- Cr3Ge (Pm-3n), biaxially strained by -4.5% in the (111) plane, cell otherwise fixed: DFT-PBEsol (remark: doubtful: the average over energy may be far from the value at the Fermi level itself, and can even change the other way) density of electronic states g(E) within roughly 0.2 eV on either side of the Fermi level 0.671 states/eV per atom